First-principles data

Calculations on GaAlO3 (R-3, rhombohedral) with MACE-MPA-0 (machine-learned potential) yield a unit cell volume (hexagonal axes) of 280.2 Å³ and a number of formula units Z of 6.
Calculations on SrAl2B2Se7 (R32) with rSCAN yield a conventional cell volume (hexagonal axes) of 1125 Å³, a number of formula units Z of 3 and a volume per atom of 31.25 Å³.
With WC, we obtain for LaScTa2O8 (C222) a cell volume of 355.9 Å³, a number of atoms in the cell of 24 and a volume per atom of 14.83 Å³.
With MACE-MPA-0 (machine-learned potential), we obtain for Rb3NbO8 (I-42m, tetragonal) a volume of the conventional unit cell of 425.3 Å³ and a number of formula units Z of 2.
With GGA-PBEsol, we obtain for tin dioxide (SnO2) (P3_121, trigonal) a volume of the unit cell of 148.2 Å³ and a number of formula units Z of 3.
With r2SCAN meta-GGA, we obtain for Nb3GaSi (Cmmm, orthorhombic) a unit-cell volume (Z = 4) of 326.0 Å³ and a volume per atom of 16.30 Å³.
Calculations on C4H14Br4N2Sn (P2_1/c, monoclinic) with r2SCAN+rVV10 yield a cell volume (Z = 2) of 624.5 Å³ and a volume per atom of 12.49 Å³.
Calculations on KHf2PbO6 (C2/c, monoclinic) with GGA-PBEsol yield a unit cell volume (Z = 4) of 695.2 Å³ and a volume per atom of 17.38 Å³.
With GGA-PBEsol, we obtain for ZnMn2TiO6 (R3, rhombohedral) a unit cell volume (hexagonal axes, Z = 3) of 296.6 Å³.
Calculations on IrBi3 (Im-3, cubic) with r2SCAN+rVV10 yield a conventional cell volume of 907.2 Å³ and a number of formula units Z of 8.
Calculations on CdSiN2 (R-3m, rhombohedral) with MACE-MPA-0 (machine-learned potential) yield a cell volume V (hexagonal axes, Z = 3) of 193.0 Å³.
With HSE06 hybrid DFT, we obtain for Ta3NbC4 (Fmm2, orthorhombic) a unit cell volume of 365.1 Å³, a number of formula units Z of 4 and a volume per atom of 11.41 Å³.
With r2SCAN+U, we obtain for Ca2CuF6 (P4_2/mnm, tetragonal) a volume of the conventional unit cell (Z = 2) of 254.5 Å³.
With r2SCAN meta-GGA, we obtain for Co2Be (I4/mmm, tetragonal) a volume of the unit cell of 56.34 Å³, a number of formula units Z of 2 and a volume per atom of 9.390 Å³.
With r2SCANh, we obtain for La8PdTa7O31F (P1, triclinic) a cell volume of 653.3 Å³ and a number of formula units Z of 1.
Calculations on Sn3N4 (I-43d) with SevenNet-0+D3(BJ) (machine-learned potential) yield a unit cell volume of 422.6 Å³ and a number of atoms in the cell of 28.
Calculations on ErFe2Si2 (I4/mmm) with r2SCAN meta-GGA (remark: doubtful: the cell isn't fully relaxed) yield a unit cell volume (Z = 2) of 147.8 Å³.
Calculations on tetragonal WO3 (P4/ncc) with r2SCAN+rVV10 yield a volume of the conventional unit cell (Z = 4) of 212.7 Å³ and a volume per atom of 13.29 Å³.
With r2SCAN+D3(BJ), we obtain for ZrSnSe4 (C2/m, monoclinic) a unit cell volume (Z = 2) of 313.4 Å³.
With RPBE, we obtain for pretulite (scandium phosphate) a volume of the unit cell (24 atoms) of 268.1 Å³ and a volume per atom of 11.17 Å³.
With MACE-MPA-0 (machine-learned potential), we obtain for SrNiAuZn (R3m, rhombohedral) a unit cell volume (hexagonal axes) of 268.6 Å³, a number of formula units Z of 3 and a volume per atom of 22.38 Å³.
Calculations on PbInFeF6 (P3m1, trigonal) with r2SCAN-L yield a unit cell volume of 131.9 Å³ and a number of formula units Z of 1.
Calculations on copper zinc silicon selenide (Cu2ZnSiSe4) (I-42m, tetragonal) with r2SCAN meta-GGA yield a volume of the conventional unit cell (Z = 2) of 337.9 Å³.
Calculations on CaYCo2Si (Imm2, orthorhombic) with GGA-PBEsol yield a unit-cell volume of 173.8 Å³, a number of formula units Z of 2 and a volume per atom of 17.38 Å³.